Li2ZrBi2 (P-3m1) by Meep, on r²SCAN -> wire-grid extinction ratio at 365 nm 29.1 dB, wire-grid transmittance at 365 nm 65 %
C7H6BrNO (P212121, no. 19) by r²SCAN -> r2SCAN gap without the coupling 3.09 eV
Mg3Ir3Zn2B (P-62m) by r²SCAN -> unscreened plasma energy of free electrons 3.72 eV, least unscreened plasma energy over polarisations 3.53 eV, lowest plasmon 0.91 eV, interband onset 0.86 eV, width of clear window above plasmon 0.00 eV, sunlight absorbed by an opaque piece 49 %
Al2SiSe (I-42d) by r²SCAN -> lattice thermal conductivity along a at 300 K by the Boltzmann equation in r2SCAN 18.40 W/(m K), lattice thermal conductivity along b at 300 K by the Boltzmann equation in r2SCAN 18.40 W/(m K), lattice thermal conductivity along c at 300 K by the Boltzmann equation in r2SCAN 17.34 W/(m K), free path beyond which half of the heat is carried at 300 K by the Boltzmann equation in r2SCAN 118.5 nm, mean lattice thermal conductivity with one isotope of each element at 300 K by the Boltzmann equation in r2SCAN 18.90 W/(m K), share of the heat-carrying phonons' scattering that is by four-phonon collisions at 300 K by the Boltzmann equation in r2SCAN 7.6 %